Calculated properties

We ran DFT (r2SCAN) on MnGaSi [I4/mmm, no. 139] and found that its electrons per atom (filled shells, Mn 3d) is 6.2, its band centre from the Fermi level (filled shells, Mn 3d) is -1.70 eV, its electrons per atom (filled shells, Ga 4s) is 1.1, its band centre from the Fermi level (filled shells, Ga 4s) is -6.49 eV, its electrons per atom (filled shells, Ga 4p) is 2.1 and its band centre from the Fermi level (filled shells, Ga 4p) is -3.56 eV.

We ran r2SCAN+rVV10 on C10H13NO2S [P-1, no. 2] and found that its volume is 9 Å³ per atom.

We ran DFT (r2SCAN) on a-HfO2 with a crystalline W3Ir metal gate (remark: a learned potential made the glass) and found that its work function of the parted electrode is 4.798 eV and its unrelaxed work of separation is 3.088 J/m².

When ZrCuGeAs [P4/nmm, no. 129] is calculated with r2SCAN with spin–orbit coupling (remark: The undoped crystal's own electrons and holes change the coefficient by 10 μV/K or more up to 10²¹ per cm³ at 300 K, up to 10²¹ at 600 K and up to 10²¹ at 900 K, and the second set's often at heavier doping and lower temperature too. Those values, of which some even have their sign reversed, hang on the overlap, and on giving electrons and holes the same relaxation time. r2SCAN can close a real gap), the undoped conductivity over relaxation time (300 K) is 190 ×10¹⁸ per Ω m s, the undoped conductivity over relaxation time (600 K) is 190 ×10¹⁸ per Ω m s and the undoped conductivity over relaxation time (900 K) is 190 ×10¹⁸ per Ω m s.